When Ga5N4P (space group R3m) is calculated with r2SCAN+SOC, the volume of the unit cell (hexagonal axes, 30 atoms) is 387.4 Å³.
When TaNb4TiC3 (space group Cm, No. 8) is calculated with DFT-PBEsol, the unit-cell volume (18 atoms) is 243.9 Å³.
When In2Al2Se5S (space group C2, No. 5) is calculated with DFT-PBEsol, the unit cell volume is 444.4 Å³ and the number of formula units Z is 2.
We ran DFT (r2SCAN) on LiRh3 (space group Imm2, No. 44) and found that its unit cell volume is 105.9 Å³, its number of atoms in the cell is 8 and its volume per atom is 13.24 Å³.
When CaTaBiO6 (space group F-43m, No. 216) is calculated with DFT-PBE, the unit cell volume is 543.6 Å³ and the number of formula units Z is 4.
We ran DFT (r2SCAN) on NiIr5Zn6 (space group Cmmm, No. 65) and found that its unit cell volume is 318.5 Å³, its number of formula units Z is 2 and its volume per atom is 13.27 Å³.
When MoW2H3 (space group Cmcm, No. 63) is calculated with r2SCAN-L, the unit-cell volume is 212.2 Å³ and the number of atoms in the cell is 24.
When Ca2Mg2AsS2Cl (space group Imm2, No. 44) is calculated with PET-MAD-S 1.6 (machine-learned potential), the unit-cell volume (16 atoms) is 349.5 Å³.